Hf4C2Sb (Cmcm)
functional: DFT (r2SCAN)
electronic density of states N(E_F) with SO coupling: 0.26 per eV per atom

ordered Hf0.5Ti0.5As (P-3m1)
functional: DFT (r2SCAN)
electronic density of states N(E_F) with SO coupling: 0.37 per eV per atom

Tl2CuICl3 (Immm)
functional: r2SCAN+rVV10
electronic density of states N(E_F) with SO coupling: 0.20 per eV per atom

La3Pd2Pt2Ge4 (Immm)
functional: DFT (r2SCAN)
electronic density of states N(E_F) with SO coupling: 0.61 per eV per atom